DFT results

## potassium monoferrite in Pna2₁
r2SCAN+U results
cell volume V: 257.4 Å³
number of atoms in the cell: 16